Calculated properties

According to PBEsol+DMFT, tetragonal BiZnPd5 in P4/mmm has an electronic specific heat coefficient of 4.494 mJ/(mol K²). At the r²SCAN level, orthorhombic Ni3ZrSc2 in Cmmm shows an energy above hull (E_hull) of 37 meV atom⁻¹, a cohesive energy of 5.04 eV/atom, a density of states at the Fermi energy of 0.75 per eV per atom, a band value of the electronic specific heat coefficient of 10.62 mJ/(mol K²) and a crystallographic density Dx of 6.21 g/cm3. At the PBEsol+DMFT level, tetragonal Al2Ir3Nb in P4/mmm shows an electronic specific heat coefficient of 4.314 mJ/(mol K²). According to r²SCAN, Y4Rh2Zn in P4/mmm has an energy above hull (E_hull) of 83 meV atom⁻¹, a cohesive energy of 4.70 eV/atom, a density of states at the Fermi energy of 0.81 per eV per atom, a band value of the electronic specific heat coefficient of 13.37 mJ/(mol K²) and a crystallographic density Dx of 6.38 g/cm3. According to r²SCAN, orthorhombic Zn4LaCa in Immm has an energy above hull (E_hull) of 15 meV atom⁻¹, a cohesive energy of 2.33 eV/atom, a density of states at the Fermi energy of 0.71 per eV per atom, a band value of the electronic specific heat coefficient of 10.08 mJ/(mol K²) and a crystallographic density Dx of 5.47 g/cm3. According to PBEsol+DMFT, a (110)-oriented tetragonal Pd3CrTi4 surface in P4/mmm (t_film = 4.1 Å) has an electronic specific heat coefficient of 45.952 mJ/(mol K²). According to r²SCAN, tetragonal PbPd2Ce2 in P4/mbm has an energy above hull (E_hull) of 0.0 meV atom⁻¹, a cohesive energy of 4.63 eV/atom, a density of states at the Fermi energy of 0.77 per eV per atom, a band value of the electronic specific heat coefficient of 9.10 mJ/(mol K²) and a crystallographic density Dx of 9.54 g/cm3. At the GGA-PBEsol level, HfZrB2 in P4/mmm shows a softest optical mode frequency at q = 0 (negative if unstable) of 141.2 cm-1, an αV/3 (300 K) of 5.754 10⁻⁶/K, a basal-plane linear expansion coefficient α⊥ at 300 K of 5.815 10⁻⁶/K, an αc at 300 K of 5.632 10⁻⁶/K, a Gruneisen gamma at 300 K of 1.265 and a Cp at 300 K of 82.20 J/(mol K).